## amorphous La$_{0.6}$Ga$_{0.4}$O$_{1.5}$
r²SCAN+rVV10 results
remark: a learned potential made the glass
minimum thermal conductivity at 300 K (Cahill-Pohl model): 0.76 W m-1 K-1
Cahill minimum lattice thermal conductivity κ$_{min}$ at high temperature: 0.83 W m-1 K-1
speed of sound (longitudinal): 4.57 km s⁻¹
shear wave speed: 2.30 km s⁻¹

## amorphous Ge$_{14}$Sb$_5$Te$_{81}$
r²SCAN+rVV10 results
remark: a learned potential made the glass; its conductivities tend to be high
minimum thermal conductivity at 300 K (Cahill-Pohl model): 0.23 W m-1 K-1
Cahill minimum lattice thermal conductivity κ$_{min}$ at high temperature: 0.23 W m-1 K-1
speed of sound (longitudinal): 2.17 km s⁻¹
shear wave speed: 1.19 km s⁻¹

## amorphous Si90Y10 oxynitride with 63% N
r²SCAN+rVV10 results
remark: a learned potential made the glass
minimum thermal conductivity at 300 K (Cahill-Pohl model): 1.4 W m-1 K-1
Cahill minimum lattice thermal conductivity κ$_{min}$ at high temperature: 1.8 W m-1 K-1
speed of sound (longitudinal): 7.96 km s⁻¹
shear wave speed: 4.57 km s⁻¹

## amorphous Ta70Si30 oxide
r²SCAN+rVV10 results
remark: a learned potential made the glass
minimum thermal conductivity at 300 K (Cahill-Pohl model): 0.81 W m-1 K-1
Cahill minimum lattice thermal conductivity κ$_{min}$ at high temperature: 0.87 W m-1 K-1
speed of sound (longitudinal): 4.30 km s⁻¹
shear wave speed: 2.45 km s⁻¹

## amorphous Al$_{0.58}$Zr$_{0.42}$O$_x$N$_y$ (N/(N+O) = 0.47)
r²SCAN+rVV10 results
remark: a learned potential made the glass
minimum thermal conductivity at 300 K (Cahill-Pohl model): 1.3 W m-1 K-1
Cahill minimum lattice thermal conductivity κ$_{min}$ at high temperature: 1.6 W m-1 K-1
speed of sound (longitudinal): 7.19 km s⁻¹
shear wave speed: 3.83 km s⁻¹

## amorphous Si55Ca37Ti8 oxide
r²SCAN+rVV10 results
remark: a learned potential made the glass
minimum thermal conductivity at 300 K (Cahill-Pohl model): 1.0 W m-1 K-1
Cahill minimum lattice thermal conductivity κ$_{min}$ at high temperature: 1.2 W m-1 K-1
speed of sound (longitudinal): 5.67 km s⁻¹
shear wave speed: 3.13 km s⁻¹

## amorphous C$_{0.48}$B$_{0.42}$Si$_{0.1}$ (mass density 2.847 g cm⁻³)
r²SCAN+rVV10 results
remark: a learned potential made the glass; the glass is under strong stress
minimum thermal conductivity at 300 K (Cahill-Pohl model): 1.9 W m-1 K-1
Cahill minimum lattice thermal conductivity κ$_{min}$ at high temperature: 3.9 W m-1 K-1
speed of sound (longitudinal): 12.6 km s⁻¹
shear wave speed: 7.15 km s⁻¹

## amorphous Si$_{0.62}$P$_{0.3}$Y$_{0.08}$O$_{2.11}$
r²SCAN+rVV10 results
remark: a learned potential made the glass
minimum thermal conductivity at 300 K (Cahill-Pohl model): 0.96 W m-1 K-1
Cahill minimum lattice thermal conductivity κ$_{min}$ at high temperature: 1.1 W m-1 K-1
speed of sound (longitudinal): 5.17 km s⁻¹
shear wave speed: 3.09 km s⁻¹